## Ac2MnIrO8 [P-1]
r2SCAN+U results
energy above hull (E_hull): 67 meV atom⁻¹
mass per unit volume: 7.81 g/cm3
formation energy per atom including spin-orbit coupling: -2.350 eV atom⁻¹